DFT results

When Ag4In3(AsSe6O24)(SeO4)2 (C2/m, #12) is calculated with r²SCANh, the cell volume V (96 atoms) is 1396 Å³.